Calculated properties

formula, space group, method, remark, ω_max(Γ) [cm^-1]
SbS, P-3m1, r2SCAN+rVV10, has imaginary modes; without LO-TO splitting, 277